Computed values

| compound | symmetry | method | other spins edge below the valence band top [eV] | other spins edge above the conduction band bottom [eV] |
|---|---|---|---|---|
| LiLa2CrO6 | P-1 | r2SCAN+U | 1.28 | 0.87 |
| MgNi2O4 | Cm, No. 8 | r2SCAN+U | 1.11 | 0.31 |
| Sr2VF6 | P2_1/c, No. 14 | r2SCAN+U | 5.01 | 0.20 |
| AgCuNpCl6 | P-31c, No. 163 | r2SCAN+U+rVV10 | 0.12 | 0.55 |
| MgVF5 | P2_1/c, No. 14 | r2SCAN+U | 3.20 | 1.26 |
| cerium oxytelluride | I4/mmm, No. 139 | r2SCAN | 1.51 | 0.56 |
| C20H32CoN6O12 | P-1, No. 2 | r2SCAN+rVV10 | 0.11 | 0.01 |
| NaCaPuBr6 | P-31c, No. 163 | r2SCAN+U | 0.92 | 1.70 |
| Rb3Ce3NpS8 | R-3m, No. 166 | r2SCAN+rVV10 | 2.02 | 0.77 |
| nickel(II) nitrate | R-3, No. 148 | r2SCAN+U | 0.62 | 0.05 |
| SrRhF6 | R-3, No. 148 | r2SCAN | 0.34 | 2.35 |
| MnVO3 | Cmcm, No. 63 | r2SCAN+U | 2.35 | 0.64 |
| RaEuHfSnO6 | F-43m | r2SCAN | 3.53 | 0.16 |
| CrTi(PO4)3 | P1 | r2SCAN+U | 0.12 | 1.63 |
| SrCaMnF6 | P312, No. 149 | r2SCAN+U | 2.60 | 0.37 |
| Cs4Ce3YS8 | R-3m, No. 166 | r2SCAN+rVV10 | 0.03 | 0.03 |